{"formula": "LiVO₅Te", "sg": "P2₁2₁2₁", "case": "magnesium atom occupying a lithium lattice site (Mg_Li)", "xc": "r²SCAN with HSE06 band edges", "zero phonon line (hole capture at charge 0) [eV]": 2.75, "relaxation energy (hole capture at charge 0) [eV]": 1.05, "mean phonon energy (hole capture at charge 0) [meV]": 59, "lower bound on the Huang Rhys factor (hole capture at charge 0)": 17.7, "classical barrier to nonradiative capture (hole capture at charge 0) [eV]": 0.69, "emission peak if radiative (hole capture at charge 0) [eV]": 1.70}
{"formula": "Zn₃Ag₅", "sg": "Cmmm", "xc": "r2SCAN", "formation energy [eV per atom]": 0.0}
{"formula": "NiTiP₂O₈", "sg": "P2₁/m", "xc": "r²SCAN+U", "magnetic moment [μB per atom]": 0.0}
{"formula": "Al₄Ni₃Ru", "sg": "P4/mmm", "xc": "LDA", "remark": "doubtful: it includes the strain energy of another functional's geometry", "formation energy [eV per atom]": -0.7}